DFT results

Within DFT (r2SCAN), Sc6ZrSe8 (Fm-3m) is found to have an energy above the hull (EAH) of 47 meV per atom, a cohesive energy of 5.17 eV atom⁻¹, a DOS at the Fermi level of 0.55 per eV per atom, a Sommerfeld constant without mass enhancement of 19.5 mJ/(mol K²) and a density ρ of 5.15 g cm⁻³.
Within DFT (r2SCAN), Ca2CoC (I-42d) is found to have an energy above the hull (EAH) of 84 meV per atom, a cohesive energy of 4.16 eV atom⁻¹, a DOS at the Fermi level of 0.12 per eV per atom, a Sommerfeld constant without mass enhancement of 1.16 mJ/(mol K²) and a density ρ of 2.81 g cm⁻³.
Within DFT (r2SCAN), Ba2CrN3 (Cmce) is found to have an energy above the hull (EAH) of 44 meV per atom, a cohesive energy of 4.66 eV atom⁻¹, a DOS at the Fermi level of 0.14 per eV per atom, a Sommerfeld constant without mass enhancement of 1.92 mJ/(mol K²) and a density ρ of 5.68 g cm⁻³.
Na3Mn2ZrSe6 (C2/m) was studied in DFT (r2SCAN), where its energy above the hull (EAH) equals 19 meV per atom, its cohesive energy equals 3.80 eV atom⁻¹, its DOS at the Fermi level equals 0.25 per eV per atom, its Sommerfeld constant without mass enhancement equals 7.1 mJ/(mol K²) and its density ρ equals 4.58 g cm⁻³.
Y6C3S2 (C2/m) was studied in DFT (r2SCAN), where its energy above the hull (EAH) equals 0.0 meV per atom, its cohesive energy equals 6.10 eV atom⁻¹, its DOS at the Fermi level equals 0.31 per eV per atom, its Sommerfeld constant without mass enhancement equals 8.0 mJ/(mol K²) and its density ρ equals 4.69 g cm⁻³.
CaPt2B2C (I4/mmm) was studied in DFT (r2SCAN), where its energy above the hull (EAH) equals 24 meV per atom, its cohesive energy equals 6.17 eV atom⁻¹, its DOS at the Fermi level equals 0.13 per eV per atom, its Sommerfeld constant without mass enhancement equals 1.80 mJ/(mol K²), its density ρ equals 9.93 g cm⁻³ and its energy of formation including the spin-orbit interaction equals -0.580 eV atom⁻¹.
Within DFT (r2SCAN), Mg2Co3Si (R-3m) is found to have an energy above the hull (EAH) of 0.0 meV per atom, a cohesive energy of 3.91 eV atom⁻¹, a DOS at the Fermi level of 0.56 per eV per atom, a Sommerfeld constant without mass enhancement of 7.86 mJ/(mol K²) and a density ρ of 5.30 g cm⁻³.
ordered Ba0.5Ca0.5RuSi (P4mm) was studied in DFT (r2SCAN), where its energy above the hull (EAH) equals 23 meV per atom, its cohesive energy equals 4.99 eV atom⁻¹, its DOS at the Fermi level equals 0.49 per eV per atom, its Sommerfeld constant without mass enhancement equals 3.48 mJ/(mol K²) and its density ρ equals 5.15 g cm⁻³.
CaYPd5Si2 (P4/mmm) was studied in DFT (r2SCAN), where its energy above the hull (EAH) equals 43 meV per atom, its cohesive energy equals 4.86 eV atom⁻¹, its DOS at the Fermi level equals 0.48 per eV per atom, its Sommerfeld constant without mass enhancement equals 10.26 mJ/(mol K²) and its density ρ equals 7.75 g cm⁻³.
Within DFT (r2SCAN), CaLaPdGe2 (C2/m) is found to have an energy above the hull (EAH) of 0.0 meV per atom, a cohesive energy of 4.50 eV atom⁻¹, a DOS at the Fermi level of 0.47 per eV per atom, a Sommerfeld constant without mass enhancement of 5.50 mJ/(mol K²) and a density ρ of 6.04 g cm⁻³.
Within DFT (r2SCAN), LaSc3Ga4 (Pmma) is found to have an energy above the hull (EAH) of 126 meV per atom, a cohesive energy of 4.00 eV atom⁻¹, a DOS at the Fermi level of 0.58 per eV per atom, a Sommerfeld constant without mass enhancement of 10.88 mJ/(mol K²) and a density ρ of 5.54 g cm⁻³.
Zr4Co2In3Sn2 (P2/m) was studied in DFT (r2SCAN), where its energy above the hull (EAH) equals 55 meV per atom, its cohesive energy equals 4.58 eV atom⁻¹, its DOS at the Fermi level equals 0.45 per eV per atom, its Sommerfeld constant without mass enhancement equals 11.7 mJ/(mol K²), its density ρ equals 7.88 g cm⁻³ and its energy of formation including the spin-orbit interaction equals -0.405 eV atom⁻¹.
Within DFT (r2SCAN), TaVRu (P4/nmm) is found to have an energy above the hull (EAH) of 56 meV per atom, a cohesive energy of 6.64 eV atom⁻¹, a DOS at the Fermi level of 0.57 per eV per atom, a Sommerfeld constant without mass enhancement of 4.02 mJ/(mol K²), a density ρ of 12.34 g cm⁻³ and an energy of formation including the spin-orbit interaction of -0.337 eV atom⁻¹.
ScMgCu4In2 (P4/mmm) was studied in DFT (r2SCAN), where its energy above the hull (EAH) equals 61 meV per atom, its cohesive energy equals 3.47 eV atom⁻¹, its DOS at the Fermi level equals 0.28 per eV per atom, its Sommerfeld constant without mass enhancement equals 5.28 mJ/(mol K²) and its density ρ equals 7.21 g cm⁻³.
Within r2SCAN+rVV10, Zr2TeSe2 (Immm) is found to have an energy above the hull (EAH) of 99 meV per atom, a cohesive energy of 5.31 eV atom⁻¹, a DOS at the Fermi level of 0.50 per eV per atom, a Sommerfeld constant without mass enhancement of 5.90 mJ/(mol K²), a density ρ of 6.26 g cm⁻³ and an energy of formation including the spin-orbit interaction of -1.335 eV atom⁻¹.
Ti4PdZn3 (Pmma) was studied in DFT (r2SCAN), where its energy above the hull (EAH) equals 37 meV per atom, its cohesive energy equals 3.72 eV atom⁻¹, its DOS at the Fermi level equals 0.65 per eV per atom, its Sommerfeld constant without mass enhancement equals 12.16 mJ/(mol K²) and its density ρ equals 6.64 g cm⁻³.
TaRhGa (P-6m2) was studied in DFT (r2SCAN), where its energy above the hull (EAH) equals 60 meV per atom, its cohesive energy equals 5.95 eV atom⁻¹, its DOS at the Fermi level equals 0.39 per eV per atom, its Sommerfeld constant without mass enhancement equals 2.73 mJ/(mol K²), its density ρ equals 12.9 g cm⁻³ and its energy of formation including the spin-orbit interaction equals -0.539 eV atom⁻¹.
Within DFT (r2SCAN), Ca2Ru2SnSi (P4mm) is found to have an energy above the hull (EAH) of 70 meV per atom, a cohesive energy of 4.69 eV atom⁻¹, a DOS at the Fermi level of 0.34 per eV per atom, a Sommerfeld constant without mass enhancement of 4.86 mJ/(mol K²), a density ρ of 5.40 g cm⁻³ and an energy of formation including the spin-orbit interaction of -0.573 eV atom⁻¹.
BaRh2Ge2 (I4/mmm) was studied in DFT (r2SCAN), where its energy above the hull (EAH) equals 0.0 meV per atom, its cohesive energy equals 4.96 eV atom⁻¹, its DOS at the Fermi level equals 0.22 per eV per atom, its Sommerfeld constant without mass enhancement equals 2.65 mJ/(mol K²) and its density ρ equals 7.58 g cm⁻³.
Sc4RuPd2In (R-3m) was studied in DFT (r2SCAN), where its energy above the hull (EAH) equals 63 meV per atom, its cohesive energy equals 4.86 eV atom⁻¹, its DOS at the Fermi level equals 0.60 per eV per atom, its Sommerfeld constant without mass enhancement equals 11.28 mJ/(mol K²) and its density ρ equals 6.80 g cm⁻³.
Within DFT (r2SCAN), Sr2PtAl7 (P-4m2) is found to have an energy above the hull (EAH) of 87 meV per atom, a cohesive energy of 3.89 eV atom⁻¹, a DOS at the Fermi level of 0.34 per eV per atom, a Sommerfeld constant without mass enhancement of 8.0 mJ/(mol K²), a density ρ of 4.38 g cm⁻³ and an energy of formation including the spin-orbit interaction of -0.440 eV atom⁻¹.
Within DFT (r2SCAN), Pd3Ge (Immm) is found to have an energy above the hull (EAH) of 88 meV per atom, a cohesive energy of 4.40 eV atom⁻¹, a DOS at the Fermi level of 0.44 per eV per atom, a Sommerfeld constant without mass enhancement of 4.12 mJ/(mol K²) and a density ρ of 10.87 g cm⁻³.
Within DFT (r2SCAN), Co2Rh7 (P-31m) is found to have an energy above the hull (EAH) of 43 meV per atom, a cohesive energy of 5.25 eV atom⁻¹, a DOS at the Fermi level of 1.05 per eV per atom, a Sommerfeld constant without mass enhancement of 22.32 mJ/(mol K²) and a density ρ of 11.65 g cm⁻³.
Cu3SbTe4 (I-42m) was studied in r2SCAN+rVV10, where its energy above the hull (EAH) equals 28 meV per atom, its cohesive energy equals 3.21 eV atom⁻¹, its DOS at the Fermi level equals 0.25 per eV per atom, its Sommerfeld constant without mass enhancement equals 4.80 mJ/(mol K²), its density ρ equals 6.23 g cm⁻³ and its energy of formation including the spin-orbit interaction equals -0.061 eV atom⁻¹.